Calculated properties

BaCuCrS$_{3}$ (P2$_{1}$/m)
functional: r2SCAN
average Bader volume per Ba atom: 25.6 Å^3
average Bader volume per Cu atom: 11.9 Å^3
average Bader volume per Cr atom: 10.1 Å^3
average Bader volume per S atom: 25.2 Å^3

Sm$_{2}$Te$_{5}$ (Cmcm)
functional: r2SCAN+rVV10
average Bader volume per Sm atom: 19.3 Å^3
average Bader volume per Te atom: 34.7 Å^3

Ta$_{2}$CoB$_{2}$ (Immm)
functional: r2SCAN
average Bader volume per Ta atom: 12.4 Å^3
average Bader volume per Co atom: 11.1 Å^3
average Bader volume per B atom: 9.4 Å^3

YAuTe2 (Cc)
functional: r2SCAN+rVV10
average Bader volume per Y atom: 16.0 Å^3
average Bader volume per Au atom: 27.9 Å^3
average Bader volume per Te atom: 38.4 Å^3

IrO(Se$_{2}$O$_{5}$)(SeO$_{3}$) (Cc)
functional: r2SCAN+rVV10
average Bader volume per Ir atom: 11.0 Å^3
average Bader volume per Se atom: 14.4 Å^3
average Bader volume per O atom: 13.8 Å^3

RhSi$_{2}$ (Cmce)
functional: r2SCAN
average Bader volume per Rh atom: 17.9 Å^3
average Bader volume per Si atom: 12.7 Å^3

Zr$_{3}$CrMn$_{8}$ (P1)
functional: r2SCAN
average Bader volume per Zr atom: 16.0 Å^3
average Bader volume per Cr atom: 15.8 Å^3
average Bader volume per Mn atom: 16.3 Å^3

NaCeP$_{2}$O$_{7}$ (Pnma)
functional: r2SCAN+U
average Bader volume per Na atom: 8.6 Å^3
average Bader volume per Ce atom: 17.6 Å^3
average Bader volume per P atom: 2.8 Å^3
average Bader volume per O atom: 16.0 Å^3

Mg$_{2}$Pd$_{4}$SnSb (R$\bar{3}$m)
functional: r2SCAN
average Bader volume per Mg atom: 5.6 Å^3
average Bader volume per Pd atom: 20.9 Å^3
average Bader volume per Sn atom: 19.0 Å^3
average Bader volume per Sb atom: 21.3 Å^3

Sc2PuCl6 (C2/m)
functional: r2SCAN+rVV10
average Bader volume per Sc atom: 11.3 Å^3
average Bader volume per Pu atom: 22.7 Å^3
average Bader volume per Cl atom: 28.7 Å^3

ScMo$_{2}$ (P6$_{3}$/mmc)
functional: r2SCAN
average Bader volume per Sc atom: 11.4 Å^3
average Bader volume per Mo atom: 21.4 Å^3

SrFeAl11 (C2/m)
functional: r2SCAN
average Bader volume per Sr atom: 17.9 Å^3
average Bader volume per Fe atom: 21.2 Å^3
average Bader volume per Al atom: 16.7 Å^3

RhPd$_{3}$Cu$_{2}$ (P4/mmm)
functional: r2SCAN
average Bader volume per Rh atom: 14.6 Å^3
average Bader volume per Pd atom: 15.1 Å^3
average Bader volume per Cu atom: 11.0 Å^3

Ce$_{2}$AgS$_{4}$ (Fdd2)
functional: r2SCAN
average Bader volume per Ag atom: 19.4 Å^3
average Bader volume per Ce atom: 19.1 Å^3
average Bader volume per S atom: 26.6 Å^3

SrAgAlSn$_{2}$ (I$\bar{4}$m2)
functional: r2SCAN
average Bader volume per Sr atom: 21.3 Å^3
average Bader volume per Ag atom: 24.4 Å^3
average Bader volume per Al atom: 16.2 Å^3
average Bader volume per Sn atom: 33.9 Å^3

C23H13NO2 (P21/m)
functional: r2SCAN+rVV10
average Bader volume per C atom: 10.3 Å^3
average Bader volume per H atom: 6.4 Å^3
average Bader volume per O atom: 18.1 Å^3
average Bader volume per N atom: 14.3 Å^3

MgRh$_{3}$Zn$_{4}$ (P4/mmm)
functional: r2SCAN
average Bader volume per Mg atom: 5.4 Å^3
average Bader volume per Rh atom: 18.1 Å^3
average Bader volume per Zn atom: 12.8 Å^3

C$_{10}$H$_{10}$BrClN$_{2}$OS (P$\bar{1}$)
functional: r2SCAN+rVV10
average Bader volume per Cl atom: 31.8 Å^3

CsK$_{2}$AgCl$_{4}$ (Cmcm)
functional: r2SCAN+rVV10
average Bader volume per Cs atom: 39.2 Å^3
average Bader volume per K atom: 20.8 Å^3
average Bader volume per Ag atom: 22.9 Å^3
average Bader volume per Cl atom: 36.1 Å^3

YCo2Ga2 (P4/nmm)
functional: r2SCAN
average Bader volume per Y atom: 15.2 Å^3
average Bader volume per Co atom: 15.9 Å^3
average Bader volume per Ga atom: 16.5 Å^3

Rh$_{2}$IrAl$_{3}$ (P4/mmm)
functional: r2SCAN
average Bader volume per Rh atom: 21.2 Å^3
average Bader volume per Ir atom: 23.2 Å^3
average Bader volume per Al atom: 4.7 Å^3

Sc$_{2}$PdCu (Fm$\bar{3}$m)
functional: r2SCAN
average Bader volume per Sc atom: 11.2 Å^3
average Bader volume per Pd atom: 26.5 Å^3
average Bader volume per Cu atom: 20.9 Å^3

Sc$_{2}$Mg$_{3}$Zr (P4/mmm)
functional: r2SCAN
average Bader volume per Sc atom: 17.8 Å^3
average Bader volume per Mg atom: 18.4 Å^3
average Bader volume per Zr atom: 45.8 Å^3

Zr$_{2}$Ta$_{3}$Ru (P6$_{3}$/mmc)
functional: r2SCAN
average Bader volume per Zr atom: 15.7 Å^3
average Bader volume per Ta atom: 20.2 Å^3
average Bader volume per Ru atom: 23.6 Å^3